Calculated properties

According to DFT-r2SCAN, Sc2SiSb (Cmcm) has a field gradient Vzz (Si) of -2.69 ×10²¹ V/m², a field gradient's asymmetry (Si) of 0.60, a field gradient Vzz (Sb) of 3.51 ×10²¹ V/m², a field gradient's asymmetry (Sb) of 0.57, a quadrupole coupling size (Sb) of 46.1 MHz and a highest NQR line (Sb) of 13.1 MHz. According to DFT-r2SCAN, NbNiAs (Pnma) has a field gradient Vzz (Nb) of 3.05 ×10²¹ V/m², a field gradient's asymmetry (Nb) of 0.56, a quadrupole coupling size (Nb) of 23.6 MHz, a highest NQR line (Nb) of 3.83 MHz, a field gradient Vzz (Ni) of 1.44 ×10²¹ V/m² and a field gradient's asymmetry (Ni) of 0.36. According to DFT-r2SCAN, Y3Rh9Zn3Si2 (P-62m) has a field gradient Vzz (Y) of 4.76 ×10²¹ V/m², a field gradient's asymmetry (Y) of 0.36, a field gradient Vzz (Zn) of -1.14 ×10²¹ V/m², a field gradient's asymmetry (Zn) of 0.57, a quadrupole coupling size (Zn) of 3.37 MHz and a highest NQR line (Zn) of 0.958 MHz. At the r2SCAN+rVV10 level, Rb2ReOCl5 (I4mm) shows a field gradient Vzz (Rb) of 2.44 ×10²¹ V/m², a field gradient's asymmetry (Rb) of 0.22, a quadrupole coupling size (Rb) of 7.87 MHz, a highest NQR line (Rb) of 3.96 MHz, a field gradient Vzz (Re) of 23.0 ×10²¹ V/m² and a field gradient's asymmetry (Re) of 0.00. According to DFT-r2SCAN, double perovskite La2MgZrO6 has a field gradient Vzz (La) of -12.7 ×10²¹ V/m², a field gradient's asymmetry (La) of 0.14, a quadrupole coupling size (La) of 63.0 MHz, a highest NQR line (La) of 13.5 MHz, a field gradient Vzz (Mg) of 0.177 ×10²¹ V/m² and a field gradient's asymmetry (Mg) of 0.93. At the r2SCAN+rVV10 level, Ca(SH)Cl (C2/m) shows a field gradient Vzz (Ca) of 1.27 ×10²¹ V/m², a field gradient's asymmetry (Ca) of 0.09, a quadrupole coupling size (Ca) of 1.25 MHz, a highest NQR line (Ca) of 0.268 MHz, a field gradient Vzz (H) of 2.29 ×10²¹ V/m² and a field gradient's asymmetry (H) of 0.01. According to DFT-r2SCAN, SrPd4SnP2 (P4/mmm) has a field gradient Vzz (P) of 5.87 ×10²¹ V/m² and a field gradient's asymmetry (P) of 0.00. According to DFT-r2SCAN, Ba3Pt3In (C2/m) has a field gradient Vzz (In) of 2.52 ×10²¹ V/m², a field gradient's asymmetry (In) of 0.61, a quadrupole coupling size (In) of 47.1 MHz and a highest NQR line (In) of 7.60 MHz. According to r2SCAN+U, CsRbPuBr6 (Cc) has a field gradient Vzz (Cs) of -0.44 ×10²¹ V/m², a field gradient's asymmetry (Cs) of 0.85, a quadrupole coupling size (Cs) of 0.036 MHz, a highest NQR line (Cs) of 0.007 MHz, a field gradient Vzz (Rb) of 0.46 ×10²¹ V/m² and a field gradient's asymmetry (Rb) of 0.61. According to DFT-r2SCAN, Mg3Nb2O8 (Cmce) has a field gradient Vzz (Nb) of -3.64 ×10²¹ V/m², a field gradient's asymmetry (Nb) of 0.07, a quadrupole coupling size (Nb) of 28.2 MHz and a highest NQR line (Nb) of 4.70 MHz. At the r2SCAN+rVV10 level, Cs2MnTiSe4 (Fddd) shows a field gradient Vzz (Se) of 4.82 ×10²¹ V/m² and a field gradient's asymmetry (Se) of 0.19. At the DFT-r2SCAN level, Y2ScRh3 (P4/mmm) shows a field gradient Vzz (Y) of -2.55 ×10²¹ V/m², a field gradient's asymmetry (Y) of 0.00, a field gradient Vzz (Sc) of 0.14 ×10²¹ V/m², a field gradient's asymmetry (Sc) of 0.00, a quadrupole coupling size (Sc) of 0.745 MHz and a highest NQR line (Sc) of 0.160 MHz.